{"compound": "Li4SeO5", "space_group": "C2/c, No. 15", "system": "holes in the valence band", "method": "r²SCAN with spin–orbit coupling", "thermopower S with 1e+18 carriers/cm³ at 600 K [μV K⁻¹]": 781, "thermopower S with 1e+19 carriers/cm³ at 600 K [μV K⁻¹]": 583, "thermopower S with 1e+20 carriers/cm³ at 600 K [μV K⁻¹]": 385, "thermopower S with 1e+21 carriers/cm³ at 600 K [μV K⁻¹]": 195}
{"compound": "Ca4P6N12S", "space_group": "I-43m, No. 217", "system": "n-type carriers", "method": "r²SCAN with spin–orbit coupling", "thermopower S with 1e+18 carriers/cm³ at 600 K [μV K⁻¹]": -513, "thermopower S with 1e+19 carriers/cm³ at 600 K [μV K⁻¹]": -318, "thermopower S with 1e+20 carriers/cm³ at 600 K [μV K⁻¹]": -148, "thermopower S with 1e+21 carriers/cm³ at 600 K [μV K⁻¹]": -88}
{"compound": "Mg2ZnCrN4", "space_group": "I-42m", "system": "holes", "method": "r²SCAN with spin–orbit coupling", "remark": "The undoped crystal's own electrons and holes change the coefficient by 10 μV/K or more up to 10¹⁹ per cm³ at 900 K, and the second set's often at heavier doping and lower temperature too. Those values hang on the gap, and on giving electrons and holes the same relaxation time. r2SCAN usually makes a gap too narrow. HSE06 gives these bands a gap of 1.91 eV", "thermopower S with 1e+18 carriers/cm³ at 600 K [μV K⁻¹]": 789, "thermopower S with 1e+19 carriers/cm³ at 600 K [μV K⁻¹]": 591, "thermopower S with 1e+20 carriers/cm³ at 600 K [μV K⁻¹]": 393, "thermopower S with 1e+21 carriers/cm³ at 600 K [μV K⁻¹]": 199}
{"compound": "Au2BaP4", "space_group": "Fddd, No. 70", "system": "n-type carriers", "method": "HSE06 with spin–orbit coupling", "thermopower S with 1e+18 carriers/cm³ at 600 K [μV K⁻¹]": -604, "thermopower S with 1e+19 carriers/cm³ at 600 K [μV K⁻¹]": -424, "thermopower S with 1e+20 carriers/cm³ at 600 K [μV K⁻¹]": -238, "thermopower S with 1e+21 carriers/cm³ at 600 K [μV K⁻¹]": -93}
{"compound": "niobium(IV) chloride", "space_group": "C2/m, No. 12", "system": "holes in the valence band", "method": "r²SCAN with spin–orbit coupling", "remark": "The undoped crystal's own electrons and holes change the coefficient by 10 μV/K or more up to 10¹⁹ per cm³ at 900 K, and the second set's often at heavier doping and lower temperature too. Those values, of which some even have their sign reversed, hang on the gap, and on giving electrons and holes the same relaxation time. r2SCAN usually makes a gap too narrow. HSE06 gives these bands a gap of 2.02 eV; The holes are so heavy that they may hop rather than move in bands, which the calculation assumes", "thermopower S with 1e+18 carriers/cm³ at 600 K [μV K⁻¹]": 777, "thermopower S with 1e+19 carriers/cm³ at 600 K [μV K⁻¹]": 583, "thermopower S with 1e+20 carriers/cm³ at 600 K [μV K⁻¹]": 384, "thermopower S with 1e+21 carriers/cm³ at 600 K [μV K⁻¹]": 175}
{"compound": "beta-gallium oxide hydroxide", "system": "n-type carriers", "method": "r²SCAN with spin–orbit coupling", "thermopower S with 1e+18 carriers/cm³ at 600 K [μV K⁻¹]": -434, "thermopower S with 1e+19 carriers/cm³ at 600 K [μV K⁻¹]": -241, "thermopower S with 1e+20 carriers/cm³ at 600 K [μV K⁻¹]": -86}
{"compound": "CuAl2AsSe2", "space_group": "I-4m2", "system": "electrons", "method": "r²SCAN with spin–orbit coupling", "thermopower S with 1e+18 carriers/cm³ at 600 K [μV K⁻¹]": -415, "thermopower S with 1e+19 carriers/cm³ at 600 K [μV K⁻¹]": -230, "thermopower S with 1e+20 carriers/cm³ at 600 K [μV K⁻¹]": -110}
{"compound": "Ba2P7Cl", "space_group": "P2_1/m, No. 11", "system": "holes in the valence band", "method": "r²SCAN with spin–orbit coupling", "thermopower S with 1e+18 carriers/cm³ at 600 K [μV K⁻¹]": 639, "thermopower S with 1e+19 carriers/cm³ at 600 K [μV K⁻¹]": 441, "thermopower S with 1e+20 carriers/cm³ at 600 K [μV K⁻¹]": 248, "thermopower S with 1e+21 carriers/cm³ at 600 K [μV K⁻¹]": 74}
{"compound": "potassium hexahydroxostannate(IV)", "space_group": "R-3, No. 148", "system": "n-type carriers", "method": "r²SCAN with spin–orbit coupling", "thermopower S with 1e+18 carriers/cm³ at 600 K [μV K⁻¹]": -476, "thermopower S with 1e+19 carriers/cm³ at 600 K [μV K⁻¹]": -281, "thermopower S with 1e+20 carriers/cm³ at 600 K [μV K⁻¹]": -112}
{"compound": "SrPO3F", "space_group": "P21/c", "system": "electrons", "method": "HSE06 with spin–orbit coupling", "thermopower S with 1e+18 carriers/cm³ at 600 K [μV K⁻¹]": -489, "thermopower S with 1e+19 carriers/cm³ at 600 K [μV K⁻¹]": -294, "thermopower S with 1e+20 carriers/cm³ at 600 K [μV K⁻¹]": -121}
{"compound": "Ba4Zr3S10", "space_group": "I4/mmm", "system": "electrons", "method": "HSE06 with spin–orbit coupling", "thermopower S with 1e+18 carriers/cm³ at 600 K [μV K⁻¹]": -504, "thermopower S with 1e+19 carriers/cm³ at 600 K [μV K⁻¹]": -306, "thermopower S with 1e+20 carriers/cm³ at 600 K [μV K⁻¹]": -120}
{"compound": "CaBaAs2", "space_group": "P-62m, No. 189", "system": "holes in the valence band", "method": "HSE06 with spin–orbit coupling", "thermopower S with 1e+18 carriers/cm³ at 600 K [μV K⁻¹]": 93, "thermopower S with 1e+19 carriers/cm³ at 600 K [μV K⁻¹]": 331, "thermopower S with 1e+20 carriers/cm³ at 600 K [μV K⁻¹]": 169, "thermopower S with 1e+21 carriers/cm³ at 600 K [μV K⁻¹]": 69}